Compound	Space group	Functional	Cell volume V (16 atoms) [Å³]
monoclinic Mg₂PbGeO₄	Cm, #8	rev-vdW-DF2	206.2